Q: What does r²SCAN give for Ga₃PdLa in I4mm, no. 107?
A: The ħω_p (intraband, unscreened) is 4.79 eV, the minimum Drude plasma frequency over polarization directions is 4.25 eV, the ħω of the lowest plasmon is 13.23 eV, the plasmonic figure of merit −ε′/ε″ at 633 nm is 0.38, the percentage of solar radiation absorbed by an opaque slab is 38 % and the luminous transmittance of a 10 nm thick film is 27 %.

Task: estimate the r²SCAN result for Al₃NiHf₃Ge₂ in P6̄2m, no. 189.
Answer: ħω_p (intraband, unscreened) 2.87 eV, minimum Drude plasma frequency over polarization directions 1.91 eV, ħω of the lowest plasmon 18.20 eV, percentage of solar radiation absorbed by an opaque slab 46 %, luminous transmittance of a 10 nm thick film 21 % and hyperbolic spectral bandwidth Δ(ħω) 0.00 eV

Q: What does r2SCAN+rVV10 give for Sn₂Ba₂Sb₂As in C2/m, no. 12?
A: The ħω_p (intraband, unscreened) is 2.25 eV, the minimum Drude plasma frequency over polarization directions is 1.36 eV, the ħω of the lowest plasmon is 11.47 eV, the percentage of solar radiation absorbed by an opaque slab is 57 %, the luminous transmittance of a 10 nm thick film is 32 % and the hyperbolic spectral bandwidth Δ(ħω) is 0.00 eV.

Q: What does r²SCAN give for ordered Mg₀.₇₅Zn₀.₂₅In₃ in P4/mmm, no. 123?
A: The ħω_p (intraband, unscreened) is 8.03 eV, the minimum Drude plasma frequency over polarization directions is 7.46 eV, the ħω of the lowest plasmon is 11.27 eV, the plasmonic figure of merit −ε′/ε″ at 633 nm is 3.1, the percentage of solar radiation absorbed by an opaque slab is 9 % and the luminous transmittance of a 10 nm thick film is 15 %.

Q: What does r2SCAN+rVV10 give for BiGaBa₂As in P2₁/m, no. 11?
A: The ħω_p (intraband, unscreened) is 2.61 eV, the minimum Drude plasma frequency over polarization directions is 0.78 eV, the ħω of the lowest plasmon is 10.65 eV, the percentage of solar radiation absorbed by an opaque slab is 64 %, the luminous transmittance of a 10 nm thick film is 47 % and the hyperbolic spectral bandwidth Δ(ħω) is 0.49 eV.

Q: What does r²SCAN give for SnInSc₂ in P4/mmm, no. 123?
A: The ħω_p (intraband, unscreened) is 4.40 eV, the minimum Drude plasma frequency over polarization directions is 3.78 eV, the ħω of the lowest plasmon is 13.64 eV, the percentage of solar radiation absorbed by an opaque slab is 46 %, the luminous transmittance of a 10 nm thick film is 25 % and the hyperbolic spectral bandwidth Δ(ħω) is 0.00 eV.

Task: estimate the r²SCAN result for Li12Mg3Si4 in I-43d.
Answer: ħω_p (intraband, unscreened) 1.43 eV, ħω of the lowest plasmon 12.85 eV, percentage of solar radiation absorbed by an opaque slab 52 %, luminous transmittance of a 10 nm thick film 21 % and mean imaginary dielectric constant ε₂ due to interband transitions at wavelengths of 800 to 2500 nm 20

Q: What does r²SCAN give for Rh₃CoY₄ in P4/mmm, no. 123?
A: The ħω_p (intraband, unscreened) is 3.53 eV, the minimum Drude plasma frequency over polarization directions is 3.36 eV, the ħω of the lowest plasmon is 10.47 eV, the plasmonic figure of merit −ε′/ε″ at 633 nm is 0.28, the percentage of solar radiation absorbed by an opaque slab is 43 % and the luminous transmittance of a 10 nm thick film is 38 %.

Q: What does r²SCAN give for Ca3Zn7Ga4 in C2/m?
A: The ħω_p (intraband, unscreened) is 4.66 eV, the minimum Drude plasma frequency over polarization directions is 4.22 eV, the ħω of the lowest plasmon is 12.74 eV, the plasmonic figure of merit −ε′/ε″ at 633 nm is 0.44, the percentage of solar radiation absorbed by an opaque slab is 34 % and the luminous transmittance of a 10 nm thick film is 19 %.

Q: What does r²SCAN give for IrRhMn₂ in I4/mmm, no. 139?
A: The ħω_p (intraband, unscreened) is 4.82 eV, the minimum Drude plasma frequency over polarization directions is 3.80 eV, the ħω of the lowest plasmon is 22.63 eV, the percentage of solar radiation absorbed by an opaque slab is 37 %, the luminous transmittance of a 10 nm thick film is 9 % and the hyperbolic spectral bandwidth Δ(ħω) is 0.00 eV.

Task: estimate the r²SCAN result for Rb2YZn3F12 in R-3m.
Answer: ħω_p (intraband, unscreened) 1.37 eV, minimum Drude plasma frequency over polarization directions 0.08 eV, ħω of the lowest plasmon 1.46 eV, spectral width of the transmission window above the plasmon 7.99 eV, percentage of solar radiation absorbed by an opaque slab 81 % and luminous transmittance of a 10 nm thick film 97 %

Q: What does r²SCAN give for ScZr2Zn2 in Cmcm?
A: The ħω_p (intraband, unscreened) is 2.50 eV, the minimum Drude plasma frequency over polarization directions is 1.69 eV, the ħω of the lowest plasmon is 14.69 eV, the percentage of solar radiation absorbed by an opaque slab is 43 %, the luminous transmittance of a 10 nm thick film is 20 % and the hyperbolic spectral bandwidth Δ(ħω) is 0.00 eV.

Q: What does r²SCAN give for Ru₂Y₃Si₄ in C2/m, no. 12?
A: The ħω_p (intraband, unscreened) is 2.96 eV, the minimum Drude plasma frequency over polarization directions is 2.23 eV, the ħω of the lowest plasmon is 16.93 eV, the percentage of solar radiation absorbed by an opaque slab is 49 %, the luminous transmittance of a 10 nm thick film is 31 % and the hyperbolic spectral bandwidth Δ(ħω) is 0.00 eV.

Task: estimate the r²SCAN result for ScMgRuPt in F-43m.
Answer: ħω_p (intraband, unscreened) 6.23 eV, ħω of the lowest plasmon 11.84 eV, plasmonic figure of merit −ε′/ε″ at 633 nm 0.33, percentage of solar radiation absorbed by an opaque slab 39 %, luminous transmittance of a 10 nm thick film 35 % and mean imaginary dielectric constant ε₂ due to interband transitions at wavelengths of 800 to 2500 nm 20

Task: estimate the r²SCAN result for PdCu₂Se₄ in Imma, no. 74.
Answer: ħω_p (intraband, unscreened) 3.03 eV, minimum Drude plasma frequency over polarization directions 2.62 eV, ħω of the lowest plasmon 18.76 eV, plasmonic figure of merit −ε′/ε″ at 633 nm 0.28, percentage of solar radiation absorbed by an opaque slab 42 % and luminous transmittance of a 10 nm thick film 30 %

Q: What does r²SCAN give for Pd4Pt5Al4 in I4/m?
A: The ħω_p (intraband, unscreened) is 4.01 eV, the minimum Drude plasma frequency over polarization directions is 3.58 eV, the ħω of the lowest plasmon is 18.95 eV, the plasmonic figure of merit −ε′/ε″ at 633 nm is 0.33, the percentage of solar radiation absorbed by an opaque slab is 37 % and the luminous transmittance of a 10 nm thick film is 24 %.

Q: What does r²SCAN give for Ca2Ir3CuGe4 in P-4m2?
A: The ħω_p (intraband, unscreened) is 4.18 eV, the minimum Drude plasma frequency over polarization directions is 2.84 eV, the ħω of the lowest plasmon is 16.81 eV, the plasmonic figure of merit −ε′/ε″ at 633 nm is 1.1, the percentage of solar radiation absorbed by an opaque slab is 34 % and the luminous transmittance of a 10 nm thick film is 41 %.

Task: estimate the r²SCAN result for Cu₁₂Ca in I4/mmm, no. 139.
Answer: ħω_p (intraband, unscreened) 6.09 eV, minimum Drude plasma frequency over polarization directions 5.21 eV, ħω of the lowest plasmon 7.70 eV, plasmonic figure of merit −ε′/ε″ at 633 nm 1.0, percentage of solar radiation absorbed by an opaque slab 25 % and luminous transmittance of a 10 nm thick film 35 %

Task: estimate the r²SCAN result for V6MoAl in Pm-3.
Answer: ħω_p (intraband, unscreened) 2.76 eV, ħω of the lowest plasmon 17.42 eV, plasmonic figure of merit −ε′/ε″ at 633 nm 0.36, percentage of solar radiation absorbed by an opaque slab 33 %, luminous transmittance of a 10 nm thick film 17 % and mean imaginary dielectric constant ε₂ due to interband transitions at wavelengths of 800 to 2500 nm 80

Task: estimate the r²SCAN result for Ca3Pt4Si4 in Immm.
Answer: ħω_p (intraband, unscreened) 4.61 eV, minimum Drude plasma frequency over polarization directions 3.51 eV, ħω of the lowest plasmon 15.33 eV, plasmonic figure of merit −ε′/ε″ at 633 nm 0.66, percentage of solar radiation absorbed by an opaque slab 36 % and luminous transmittance of a 10 nm thick film 36 %

Task: estimate the r²SCAN result for AuIrZr₄ in P4/mmm, no. 123.
Answer: ħω_p (intraband, unscreened) 3.64 eV, minimum Drude plasma frequency over polarization directions 2.53 eV, ħω of the lowest plasmon 13.02 eV, percentage of solar radiation absorbed by an opaque slab 39 %, luminous transmittance of a 10 nm thick film 18 % and hyperbolic spectral bandwidth Δ(ħω) 0.00 eV

Q: What does r²SCAN give for Al₆Ag₄Ba in P6̄m2, no. 187?
A: The ħω_p (intraband, unscreened) is 4.44 eV, the minimum Drude plasma frequency over polarization directions is 3.81 eV, the ħω of the lowest plasmon is 12.22 eV, the plasmonic figure of merit −ε′/ε″ at 633 nm is 0.58, the percentage of solar radiation absorbed by an opaque slab is 31 % and the luminous transmittance of a 10 nm thick film is 21 %.

Task: estimate the r²SCAN result for Ta3S4 in P63/m.
Answer: ħω_p (intraband, unscreened) 1.94 eV, minimum Drude plasma frequency over polarization directions 0.81 eV, ħω of the lowest plasmon 22.15 eV, percentage of solar radiation absorbed by an opaque slab 58 %, luminous transmittance of a 10 nm thick film 35 % and hyperbolic spectral bandwidth Δ(ħω) 0.07 eV

Q: What does r²SCAN give for AuPd₃Sb in C2/c, no. 15?
A: The ħω_p (intraband, unscreened) is 5.30 eV, the minimum Drude plasma frequency over polarization directions is 3.88 eV, the plasmonic figure of merit −ε′/ε″ at 633 nm is 0.37, the percentage of solar radiation absorbed by an opaque slab is 37 %, the luminous transmittance of a 10 nm thick film is 31 % and the hyperbolic spectral bandwidth Δ(ħω) is 0.00 eV.